Crystal & Symmetry & Case & Theory & Ru isomer shift relative to Ru metal [mm/s] & Ru quadrupole coupling constant [mm/s] & Vzz(Ru) [×10²¹ V/m²] & ηQ(Ru) \\
\hline
intermetallic RuPtAg & P4/nmm, #129 & Ru-99 Mossbauer data & DFT (r2SCAN) & -0.09 & -0.04 & -0.58 & 0.00 \\
Ba2Ru2P2N & C2/m, #12 & Ru-99 Mossbauer data & DFT (r2SCAN) & -0.25 & -0.17 & -2.25 & 0.54 \\